Computed values

Q: What does DFT-LDA give for Ca₂SCl₂ (P3̄m1, trigonal)?
A: The modulus of rigidity (Hill average) is 17.14 GPa, the modulus of elasticity (Hill average) is 43.41 GPa, the second-order elastic constant C11 is 74.59 GPa, the second-order elastic constant C12 is 23.66 GPa and the second-order elastic constant C13 is 19.81 GPa.

Task: estimate the SevenNet-0 (machine-learned potential) result for Pb4S2SeTe (R3m) (R3m order with 10% unlike pairs).
Answer: modulus of rigidity (Hill average) 20.25 GPa, modulus of elasticity (Hill average) 52.63 GPa, highest phonon frequency at q = 0 for the cell used in the calculation 217.8 1/cm, energy relative to the R3̄m ordering with 40% unlike pairs 2.101 meV per atom, Poisson's ratio (Hill) 0.299 and polycrystalline longitudinal sound velocity 3.039 km/s

Q: What does PET-OMat-S (machine-learned potential) give for Pt₅Rh intermetallic (P6̄2m, hexagonal)?
A: The modulus of rigidity (Hill average) is 40.07 GPa, the modulus of elasticity (Hill average) is 113.6 GPa, the second-order elastic constant C11 is 322.9 GPa, the second-order elastic constant C12 is 200.6 GPa, the second-order elastic constant C13 is 180.0 GPa and the second-order elastic constant C33 is 308.0 GPa.

Q: What does PET-OMAD-S (machine-learned potential) give for dihafnium sulfide (P6₃/mmc, hexagonal)?
A: The modulus of rigidity (Hill average) is 67.88 GPa, the modulus of elasticity (Hill average) is 172.2 GPa, the second-order elastic constant C11 is 181.3 GPa, the second-order elastic constant C12 is 78.07 GPa, the second-order elastic constant C13 is 89.70 GPa and the second-order elastic constant C33 is 255.6 GPa.

Q: What does PET-OMAD-S (machine-learned potential) give for the yttrium magnesium boride YMgB₄ (P6/mmm, hexagonal) ((1,1) superlattice)?
A: The modulus of rigidity (Hill average) is 114.1 GPa, the modulus of elasticity (Hill average) is 266.4 GPa, the second-order elastic constant C11 is 340.0 GPa, the second-order elastic constant C12 is 26.88 GPa, the second-order elastic constant C13 is 47.40 GPa and the second-order elastic constant C33 is 280.7 GPa.

Task: estimate the DFT (PBEsol) result for Zn₃HgSeTeS₂ (Pmm2, orthorhombic).
Answer: modulus of rigidity (Hill average) 23.80 GPa, modulus of elasticity (Hill average) 63.27 GPa, highest phonon frequency at q = 0 for the cell used in the calculation 304.5 1/cm, mixing energy relative to HgZn₃SeTe₃ and HgZn₃SeS₃ in the Pmm2 structure 19.07 meV per atom, Poisson's ratio (Hill) 0.329 and polycrystalline longitudinal sound velocity 3.967 km/s

Q: What does rVV10 give for the titanium tungsten molybdenum selenide TiWMoSe₆ (P3m1, trigonal)?
A: The modulus of rigidity (Hill average) is 26.80 GPa, the modulus of elasticity (Hill average) is 67.65 GPa, the second-order elastic constant C11 is 148.0 GPa, the second-order elastic constant C12 is 43.69 GPa, the second-order elastic constant C13 is 16.33 GPa and the second-order elastic constant C33 is 49.19 GPa.

Task: estimate the PET-OMat-S (machine-learned potential) result for Pt₂CoIn intermetallic (P4/mmm, tetragonal).
Answer: modulus of rigidity (Hill average) 55.60 GPa, modulus of elasticity (Hill average) 149.7 GPa, second-order elastic constant C11 195.9 GPa, second-order elastic constant C12 138.3 GPa, second-order elastic constant C13 140.6 GPa and second-order elastic constant C33 231.6 GPa

Task: estimate the rigid-ion Morse (force field) result for Sr5CaO6 (C2/m).
Answer: modulus of rigidity (Hill average) 44.45 GPa, modulus of elasticity (Hill average) 112.8 GPa, Poisson's ratio (Hill) 0.268, polycrystalline longitudinal sound velocity 5.386 km/s, polycrystalline shear wave velocity 3.031 km/s and Debye temperature Θ_D from the average sound velocity 395.0 K

Q: What does PET-OMat-S (machine-learned potential) give for the barium titanium platinum oxide Ba₂TiPtO₆ (Fm3̄m, cubic)?
A: The modulus of rigidity (Hill average) is 83.65 GPa, the modulus of elasticity (Hill average) is 213.2 GPa, the second-order elastic constant C11 is 257.9 GPa, the second-order elastic constant C12 is 107.2 GPa, the second-order elastic constant C44 is 89.68 GPa and the Poisson's ratio (Hill) is 0.274.

Q: What does MACE-MPA-0 (machine-learned potential) give for Zn₂Rb₂OSeS (Cm, monoclinic)?
A: The modulus of rigidity (Hill average) is 12.26 GPa, the modulus of elasticity (Hill average) is 31.34 GPa, the highest phonon frequency at q = 0 for the cell used in the calculation is 593.9 1/cm, the mixing energy relative to Rb₂Zn₂OS₂ and Rb₂Zn₂OSe₂ in the C2/m structure is 3.627 meV per atom, the Poisson's ratio (Hill) is 0.278 and the polycrystalline longitudinal sound velocity is 3.081 km/s.

Task: estimate the rigid-ion Morse (force field) result for the magnesium titanium oxide Mg₆TiO₈ (Fm3̄m, cubic).
Answer: modulus of rigidity (Hill average) 82.26 GPa, modulus of elasticity (Hill average) 206.5 GPa, second-order elastic constant C11 229.0 GPa, second-order elastic constant C12 96.32 GPa, second-order elastic constant C44 95.00 GPa and Poisson's ratio (Hill) 0.255